Formula	Space group	Method	Result
Ag-Al compound AgAl5	#123	DFT-PBEsol	unit-cell volume 97.51 Å³; number of formula units Z 1
Co-Fe compound Co3Fe	#12	MEAM (force field)	unit-cell volume (Z = 2) 90.38 Å³
SnSi5C6	#1	DFT-HSE06	unit-cell volume (Z = 1) 138.6 Å³
Cr3Si-type PtMo3	-	DFT-r2SCAN	unit-cell volume (Z = 2) 123.8 Å³
strontium titanium tin oxide Sr4TiSnO8	#12	MACE-MPA-0 (machine-learned potential)	unit-cell volume (28 atoms) 409.2 Å³
Fe-Co-Rh compound Fe5CoRh2	#139	DFT-r2SCAN	unit-cell volume 199.7 Å³; number of atoms in the cell 16
lanthanum lead oxide La2PbO5	#55	DFT-HSE06	unit-cell volume (Z = 2) 224.6 Å³; volume per atom 14.04 Å³
In2FeF4	I4/mmm	CHGNet 0.3.0 (machine-learned potential)	unit-cell volume (14 atoms) 241.9 Å³; volume per atom 17.28 Å³